Calculated properties

With r²SCAN, we obtain for tetragonal PdS a S_vib(50 K) of 4.6 J/(mol K), a S_vib(100 K) of 16.0 J/(mol K), a S_vib(200 K) of 37.8 J/(mol K), a S_vib(298 K) of 54.4 J/(mol K), a S_vib(600 K) of 87.0 J/(mol K) and a S_vib(1000 K) of 112.0 J/(mol K). When it is measured, the standard entropy is 46 J/(mol K) (298 K). Calculations on BaPdIn2Si (I4mm, tetragonal) with r²SCAN yield a ΔE_hull of 56 meV per atom, a cohesive energy (E_coh) of 3.71 eV atom⁻¹, an electronic DOS g(EF) of 0.42 per eV per atom, a Sommerfeld parameter γ from the bare DOS at EF of 5.00 mJ/(mol K²) and a ρ of 6.81 g/cc. Calculations on Ca3Pt2 (R-3, rhombohedral) with r2SCAN, harmonic yield a ratio of upper to lower edge energy of the lowest-energy phonon gap with the r2SCAN meta-GGA (taken as 1 if gapless) of 1.33, a zero-point energy (r2SCAN) of 23.6 meV per atom and a S_vib(298 K, r2SCAN) of 205.0 J/(mol K). Calculations on Sc2PdCu2 (P4/mbm, tetragonal) with r²SCAN yield a ΔE_hull of 97 meV per atom, a cohesive energy (E_coh) of 4.40 eV atom⁻¹, an electronic DOS g(EF) of 0.76 per eV per atom, a Sommerfeld parameter γ from the bare DOS at EF of 8.90 mJ/(mol K²) and a ρ of 6.50 g/cc. With r²SCAN, we obtain for Y6Ga2S3 (C2/m, monoclinic) a ΔE_hull of 87 meV per atom, a cohesive energy (E_coh) of 5.03 eV atom⁻¹, an electronic DOS g(EF) of 0.54 per eV per atom, a Sommerfeld parameter γ from the bare DOS at EF of 14.0 mJ/(mol K²) and a ρ of 4.72 g/cc. Calculations on CaIn12Sn6 (R-3, rhombohedral) with r²SCAN yield a cohesive energy (E_coh) of 2.67 eV atom⁻¹, an electronic DOS g(EF) of 0.45 per eV per atom, a Sommerfeld parameter γ from the bare DOS at EF of 20.3 mJ/(mol K²), a ρ of 6.62 g/cc and a formation energy with SOC of -0.015 eV atom⁻¹. Calculations on ScHfAg4 (P4/mmm, tetragonal) with r²SCAN yield a ΔE_hull of 37 meV per atom, a cohesive energy (E_coh) of 3.80 eV atom⁻¹, an electronic DOS g(EF) of 0.27 per eV per atom, a Sommerfeld parameter γ from the bare DOS at EF of 3.84 mJ/(mol K²), a ρ of 9.82 g/cc and a formation energy with SOC of -0.153 eV atom⁻¹. With r2SCAN, harmonic, we obtain for aluminate sodalite Ca4Al6O12Te a ratio of upper to lower edge energy of the lowest-energy phonon gap with the r2SCAN meta-GGA (taken as 1 if gapless) of 1.09, a zero-point energy (r2SCAN) of 77.0 meV per atom and a S_vib(298 K, r2SCAN) of 444 J/(mol K).